La2MgFe2 (space group Cmmm) by DFT (r2SCAN) → energy above the hull (EAH) 194 meV/atom, atomization energy per atom 3.64 eV/atom, D(E_F) 0.63 per eV per atom, γ_band 7.40 mJ/(mol K²), ρ_calc 5.44 g/cm³
LaPtRhGe2 (space group P4/nmm) by PBEsol+DMFT → Sommerfeld constant 5.490 mJ/(mol K²)